## Y<sub>3</sub>Mg<sub>3</sub>Pt<sub>2</sub>Ag (P-62m)
DFT-r2SCAN results
bulk modulus: 81 GPa

## CsTlCo2Br8 (P-1)
r2SCAN+U+rVV10 shifted to the HSE06 gap results
calculated onset above band gap: 0.00 eV
onset of direct absorption at 10 per μm: 1.78 eV
direct absorption at 589 nm: 12 per μm
efficiency of an ideal solar cell 0.5 μm thick by direct absorption: 28.7 %

## KSb<sub>5</sub>S<sub>8</sub> (Pc)
r2SCAN+rVV10 results
hole mass (at 20° from [101]): 2.3 m_e
hole mass (at 8° from [10−1]): 9.3 m_e
hole mass (along b): 15 m_e

## Y<sub>7</sub>Al<sub>2</sub>Te<sub>2</sub> (Imm2)
DFT-r2SCAN results
electrons per atom (filled shells, Te 5p): 4.5
band centre from the Fermi level (filled shells, Te 5p): -4.27 eV

## melt-quenched amorphous O<sub>60</sub>Ga<sub>40</sub>, antimony-for-gallium substitution (Sb<sub>Ga</sub>), mean over sites
DFT-r2SCAN results
remark: the same calculation in HSE06 failed its lab check; a learned potential made the glass
transition level above valence band (+2/+1): 2.07 eV
transition level above valence band (+1/0): 1.42 eV
transition level above valence band (0/-1): 3.69 eV
transition level above valence band (+2/0): 1.74 eV

## Mg<sub>3</sub>Zn<sub>4</sub>Te<sub>7</sub> (Cm)
DFT-PBEsol results
remark: without LO-TO splitting
top optical phonon: 278 cm⁻¹

## CsRbGeBrCl<sub>3</sub> (Imm2)
DFT-HSE06 results
volume: 35.3 Å³ per atom

## NaLaFe<sub>2</sub>O<sub>6</sub> (R32)
DFT-r2SCAN results
volume: 10.8 Å³ per atom